[full matrix elements in PBEsol, on HSE06's bands] cubic MgS (F-43m): μh from full matrix elements = 8 cm² V⁻¹ s⁻¹